Se_Cd in ordered CdTe0.25Se0.75 (Pmm2, orthorhombic) (1a position (0, 0, 0), optimal growth conditions for forming this defect) was studied in r2SCAN+rVV10 with HSE06 band edges, where its formation energy in the +2 charge state with the Fermi level at the valence band maximum equals 1.68 eV, its formation energy in the +1 charge state with the Fermi level at the valence band maximum equals 1.71 eV, its formation energy in the 0 charge state with the Fermi level at the valence band maximum equals 1.97 eV, its formation energy in the -1 charge state with the Fermi level at the valence band maximum equals 3.41 eV and its formation energy in the -2 charge state with the Fermi level at the valence band maximum equals 4.74 eV.
V_O in orthorhombic BaCO3 (Pnma, orthorhombic) (defect on 8d at 0.08, 0.04, 0.82, under the growth conditions where it forms most easily) was studied in r2SCAN with HSE06 band edges, where its formation energy in the +2 charge state with the Fermi level at the valence band maximum equals -2.52 eV, its formation energy in the +1 charge state with the Fermi level at the valence band maximum equals -1.04 eV, its formation energy in the 0 charge state with the Fermi level at the valence band maximum equals 1.48 eV and its formation energy in the -1 charge state with the Fermi level at the valence band maximum equals 7.35 eV.
Cl on Se's site in RhPSe (P213) (in the growth that favours it most) was studied in r2SCAN with HSE06 band edges (remark: further charges may be stable), where its formation energy in the +1 charge state with the Fermi level at the valence band maximum equals 0.39 eV and its formation energy in the 0 charge state with the Fermi level at the valence band maximum equals 2.04 eV.
Zr on Ca's site in orthorhombic CaZrO3 (Pnma) (in the growth that favours it most) was studied in r2SCAN with HSE06 band edges (remark: further charges may be stable), where its formation energy in the +2 charge state with the Fermi level at the valence band maximum equals -8.31 eV, its formation energy in the +1 charge state with the Fermi level at the valence band maximum equals -3.39 eV and its formation energy in the 0 charge state with the Fermi level at the valence band maximum equals 2.11 eV.
Cl_S in LaPS (Pnma, orthorhombic) (Wyckoff 4c, x = 0.01, y = 0.25, z = 0.31, in the chemical potential limit that most favors the defect) was studied in r2SCAN with HSE06 band edges (remark: further charges may be stable), where its formation energy in the +1 charge state with the Fermi level at the valence band maximum equals -0.72 eV.
Sb on Zn's site in ZnSb2O4 (P42/mbc) (in the growth that favours it most) was studied in r2SCAN with HSE06 band edges, where its formation energy in the +3 charge state with the Fermi level at the valence band maximum equals -4.44 eV, its formation energy in the +2 charge state with the Fermi level at the valence band maximum equals -2.13 eV, its formation energy in the 0 charge state with the Fermi level at the valence band maximum equals 2.82 eV and its formation energy in the -1 charge state with the Fermi level at the valence band maximum equals 5.83 eV.
Within r2SCAN with HSE06 band edges, interstitial O in AgMnO4 (P21/c) (in equilibrium with the phases into which the crystal would decompose) is found to have a formation energy in the +2 charge state with the Fermi level at the valence band maximum of 1.80 eV, a formation energy in the +1 charge state with the Fermi level at the valence band maximum of 0.94 eV, a formation energy in the 0 charge state with the Fermi level at the valence band maximum of 1.54 eV and a formation energy in the -1 charge state with the Fermi level at the valence band maximum of 2.80 eV.
Within r2SCAN with HSE06 band edges, K_Ba in Ba2MgB6O12 (R-3, rhombohedral) (defect formation energy minimized over growth conditions) (remark: further charges may be stable) is found to have a formation energy in the 0 charge state with the Fermi level at the valence band maximum of 1.92 eV and a formation energy in the -1 charge state with the Fermi level at the valence band maximum of 3.59 eV.
Interstitial O in BaLa2PtO5 (P4/mbm) (in the growth that favours it most) was studied in r2SCAN with HSE06 band edges (remark: further charges may be stable), where its formation energy in the 0 charge state with the Fermi level at the valence band maximum equals 1.51 eV, its formation energy in the -1 charge state with the Fermi level at the valence band maximum equals 2.84 eV and its formation energy in the -2 charge state with the Fermi level at the valence band maximum equals 5.17 eV.
V_Si in kesterite Ag2ZnSiSe4 (defect formation energy minimized over growth conditions) was studied in r2SCAN with HSE06 band edges (remark: further charges may be stable), where its formation energy in the +2 charge state with the Fermi level at the valence band maximum equals 0.98 eV, its formation energy in the +1 charge state with the Fermi level at the valence band maximum equals 1.54 eV, its formation energy in the 0 charge state with the Fermi level at the valence band maximum equals 2.18 eV, its formation energy in the -1 charge state with the Fermi level at the valence band maximum equals 3.39 eV, its formation energy in the -2 charge state with the Fermi level at the valence band maximum equals 4.73 eV and its formation energy in the -3 charge state with the Fermi level at the valence band maximum equals 6.41 eV.
V_P in Ca3Si8P14 (P2_1/c, monoclinic) (4e site at (0.16, 0.55, 0.87), most favorable growth conditions for the defect) was studied in r2SCAN with HSE06 band edges (remark: further charges may be stable), where its formation energy in the +1 charge state with the Fermi level at the valence band maximum equals 0.81 eV, its formation energy in the 0 charge state with the Fermi level at the valence band maximum equals 1.52 eV, its formation energy in the -1 charge state with the Fermi level at the valence band maximum equals 2.84 eV, its formation energy in the -2 charge state with the Fermi level at the valence band maximum equals 4.45 eV and its formation energy in the -3 charge state with the Fermi level at the valence band maximum equals 6.26 eV.
H_i in GeNb2Te4 (P2_1/c, monoclinic) (defect formation energy minimized over growth conditions) was studied in r2SCAN+rVV10 with HSE06 band edges, where its formation energy in the +1 charge state with the Fermi level at the valence band maximum equals 1.64 eV, its formation energy in the 0 charge state with the Fermi level at the valence band maximum equals 1.68 eV and its formation energy in the -1 charge state with the Fermi level at the valence band maximum equals 2.07 eV.
Within r2SCAN with HSE06 band edges, O vacancy in Ti2O(PO4)2 (P-1) (site 2i at 0.13 0.78 0.98, in the growth that favours it most) is found to have a formation energy in the 0 charge state with the Fermi level at the valence band maximum of 1.23 eV.
Within r2SCAN with HSE06 band edges, H_i in ZnTi(BO3)2 (P2_1/c, monoclinic) (defect formation energy minimized over growth conditions) (remark: further charges may be stable) is found to have a formation energy in the +1 charge state with the Fermi level at the valence band maximum of -2.19 eV, a formation energy in the 0 charge state with the Fermi level at the valence band maximum of 1.07 eV and a formation energy in the -1 charge state with the Fermi level at the valence band maximum of 5.62 eV.
Within r2SCAN with HSE06 band edges, Ru_i in rhombohedral AlF3 (defect formation energy minimized over growth conditions) (remark: further charges may be stable) is found to have a formation energy in the +2 charge state with the Fermi level at the valence band maximum of -3.32 eV, a formation energy in the 0 charge state with the Fermi level at the valence band maximum of 8.97 eV, a formation energy in the -1 charge state with the Fermi level at the valence band maximum of 17.43 eV and a formation energy in the -2 charge state with the Fermi level at the valence band maximum of 27.15 eV.
V_Ga in SrGaAlS4 (P4/nbm, tetragonal) (defect formation energy minimized over growth conditions) was studied in r2SCAN with HSE06 band edges (remark: further charges may be stable), where its formation energy in the +3 charge state with the Fermi level at the valence band maximum equals 0.03 eV, its formation energy in the +2 charge state with the Fermi level at the valence band maximum equals 0.61 eV, its formation energy in the +1 charge state with the Fermi level at the valence band maximum equals 1.01 eV, its formation energy in the 0 charge state with the Fermi level at the valence band maximum equals 3.05 eV, its formation energy in the -1 charge state with the Fermi level at the valence band maximum equals 4.54 eV and its formation energy in the -2 charge state with the Fermi level at the valence band maximum equals 6.52 eV.